Calculated properties

At the r²SCAN level, Fe5Ir3 [P4/mmm, no. 123] shows a unit cell volume (Z = 1) of 105.4 Å³.